| compound | space group | system | method | result |
|---|---|---|---|---|
| CdZn₃Te₄ (cadmium zinc telluride) | R3m, #160 | (11-20) surface, thickness t = 10.9 Å | PBEsol+D3 | valence band maximum below the vacuum level 5.27 eV |
| Y₆SbTe₃Se₂ | C2/m, #12 | - | r²SCAN+rVV10 | stiffness coefficient c44 58.0 GPa; stiffness coefficient c55 58.0 GPa; stiffness coefficient c66 37.4 GPa; stiffness coefficient c15 -26.9 GPa; stiffness coefficient c25 27.2 GPa; stiffness coefficient c35 0.3 GPa |
| Y₃Al₅O₁₂ (100) [Ia-3d] covered by Ag (100) [Fm-3m], fit 3 | - | - | r²SCAN+rVV10 | shortest nearest-neighbor distance across the interface 2.15 Å; interfacial dipole 0.474 eV |
| Sr₃N₂ (strontium nitride) | R-3c, #167 | - | GGA-PBEsol | crystallographic density Dx 4.374 g/cc; average nearest-neighbor distance 2.570 Å; length of lattice vector a 6.578 Å; c lattice constant 17.68 Å; average nearest-neighbor distance at the 4-coordinate Sr site 2.627 Å |